First-principles data

r²SCAN+rVV10 run on TiCoP (space group Pnma) finished: volume of the unit cell = 143.0 Å³, number of atoms in the cell = 12
r²SCAN+rVV10 run on LiCrBr4 (space group P2/m) finished: cell volume V (Z = 1) = 145.9 Å³, volume per atom = 24.32 Å³